Simulation summary

ErIr3B2 (space group P6/mmm) by PBE => conventional cell volume (Z = 1) 80.76 Å³
Cd$_{2}$HgZnS$_{4}$ (space group P3m1, No. 156) by Stillinger-Weber (force field) => conventional cell volume (8 atoms) 188.1 Å³
PbMg$_{4}$S$_{3}$Se$_{2}$ (space group C2/m, No. 12) by PET-OMAD-S (machine-learned potential) => conventional cell volume 404.7 Å³, number of atoms in the cell 20
Fe$_{3}$CoPtNi$_{3}$ (space group Pmm2, No. 25) by r2SCAN => unit cell volume (8 atoms) 94.44 Å³
α-cristobalite SiO2 (space group P41212) by PBEsol => conventional cell volume (Z = 4) 175.7 Å³
PbBi$_{2}$SnO$_{6}$ (space group R3, No. 146) by LDA => volume of the conventional unit cell (hexagonal axes, 30 atoms) 452.5 Å³, volume per atom 15.08 Å³
Al$_{2}$AsBi (space group I$\bar{4}$2d, No. 122) by LDA => unit-cell volume (Z = 4) 419.0 Å³
ZrRhCuSi$_{2}$ (space group I$\bar{4}$m2, No. 119) by PET-OMat-S (machine-learned potential) => cell volume 149.5 Å³, number of formula units Z 2